Mg3P2 (Pn-3m, no. 224)
functional: LDA
unit cell volume (10 atoms): 214.3 Å³

AlSF (P3m1, no. 156)
functional: r2SCAN+D3(BJ)
cell volume V (Z = 1): 56.78 Å³

MgV5Ru6 (Immm)
functional: r²SCAN
volume of the unit cell (Z = 2): 323.5 Å³

Ga4GeSb2Te (I-42m, no. 121)
functional: HSE06+D3
unit-cell volume (16 atoms): 425.9 Å³
volume per atom: 26.62 Å³

Al3CuPd2 (P4/mmm, no. 123)
functional: optB88-vdW
cell volume V (Z = 1): 84.81 Å³

Zn4RuTi3 (P4/mmm, no. 123)
functional: GGA-PBEsol
cell volume: 117.2 Å³
number of formula units Z: 1

SrIr2In2 (I4/mmm)
functional: r²SCAN
volume of the unit cell (Z = 2): 225.5 Å³
volume per atom: 22.55 Å³

FeYO3 (R-3c, no. 167)
functional: PET-OMat-S (machine-learned potential)
unit cell volume (hexagonal axes): 349.9 Å³
number of formula units Z: 6

MoPt3 (I4/mmm)
functional: HSE
cell volume V: 119.7 Å³
number of atoms in the cell: 8

PtNiCo6 (C2/m, no. 12)
functional: r²SCAN
volume of the conventional unit cell: 182.9 Å³
number of atoms in the cell: 16

Dy2O3 (Ia-3, no. 206)
functional: r²SCAN
unit cell volume (Z = 16): 1190 Å³

AgSbTe (Pnma, no. 62)
functional: r2SCANh
unit cell volume: 399.1 Å³
number of formula units Z: 4